DFT results

suredaite (SnPbS3) by r2SCAN+rVV10 → rms vibrational amplitude of S in the a direction at 298 K 0.109 Å, rms displacement of S along the b axis at 298 K 0.096 Å, 298 K rms displacement ⟨u_c²⟩^(1/2) of sulfur atoms 0.100 Å
tetragonal MgRb3H5 in I4/mcm, No. 140 by r²SCAN → 298 K rms displacement ⟨u_c²⟩^(1/2) of rubidium atoms 0.171 Å, root-mean-square displacement of rubidium perpendicular to the c axis at 298 K 0.168 Å, 298 K rms displacement ⟨u_c²⟩^(1/2) of magnesium atoms 0.130 Å, root-mean-square displacement of magnesium perpendicular to the c axis at 298 K 0.153 Å, 298 K rms displacement ⟨u_c²⟩^(1/2) of hydrogen atoms 0.239 Å, root-mean-square displacement of hydrogen perpendicular to the c axis at 298 K 0.246 Å
rhombohedral TmCsS2 in R-3m, No. 166 by r2SCAN+rVV10 → 298 K rms displacement ⟨u_c²⟩^(1/2) of cesium atoms 0.111 Å, root-mean-square displacement of cesium perpendicular to the c axis at 298 K 0.126 Å, 298 K rms displacement ⟨u_c²⟩^(1/2) of thulium atoms 0.089 Å, root-mean-square displacement of thulium perpendicular to the c axis at 298 K 0.082 Å, 298 K rms displacement ⟨u_c²⟩^(1/2) of sulfur atoms 0.089 Å, root-mean-square displacement of sulfur perpendicular to the c axis at 298 K 0.090 Å
orthorhombic ZnNa2Br4 in Pnma, No. 62 by r2SCAN+rVV10 → rms vibrational amplitude of Br in the a direction at 298 K 0.177 Å, rms displacement of Br along the b axis at 298 K 0.178 Å, 298 K rms displacement ⟨u_c²⟩^(1/2) of bromine atoms 0.158 Å
La2MnVO6 in P21/c by r2SCAN+U → rms vibrational amplitude of La in the a direction at 298 K 0.083 Å, rms displacement of La along the b axis at 298 K 0.084 Å, 298 K rms displacement ⟨u_c²⟩^(1/2) of lanthanum atoms 0.080 Å, rms vibrational amplitude of Mn in the a direction at 298 K 0.075 Å, rms displacement of Mn along the b axis at 298 K 0.074 Å, 298 K rms displacement ⟨u_c²⟩^(1/2) of manganese atoms 0.075 Å
monoclinic GeSi2S6 in C2/c, No. 15 by r²SCAN → rms vibrational amplitude of Ge in the a direction at 298 K 0.095 Å, rms displacement of Ge along the b axis at 298 K 0.100 Å, 298 K rms displacement ⟨u_c²⟩^(1/2) of germanium atoms 0.113 Å, rms vibrational amplitude of Si in the a direction at 298 K 0.099 Å, rms displacement of Si along the b axis at 298 K 0.095 Å, 298 K rms displacement ⟨u_c²⟩^(1/2) of silicon atoms 0.097 Å
monoclinic Ta6S by r²SCAN → rms vibrational amplitude of Ta in the a direction at 298 K 0.060 Å, rms displacement of Ta along the b axis at 298 K 0.064 Å, 298 K rms displacement ⟨u_c²⟩^(1/2) of tantalum atoms 0.060 Å, rms vibrational amplitude of S in the a direction at 298 K 0.066 Å, rms displacement of S along the b axis at 298 K 0.077 Å, 298 K rms displacement ⟨u_c²⟩^(1/2) of sulfur atoms 0.062 Å
tetragonal Zn4CsAs3 in P4/mmm, No. 123 by r²SCAN → 298 K rms displacement ⟨u_c²⟩^(1/2) of cesium atoms 0.152 Å, root-mean-square displacement of cesium perpendicular to the c axis at 298 K 0.147 Å, 298 K rms displacement ⟨u_c²⟩^(1/2) of zinc atoms 0.145 Å, root-mean-square displacement of zinc perpendicular to the c axis at 298 K 0.124 Å, 298 K rms displacement ⟨u_c²⟩^(1/2) of arsenic atoms 0.111 Å, root-mean-square displacement of arsenic perpendicular to the c axis at 298 K 0.118 Å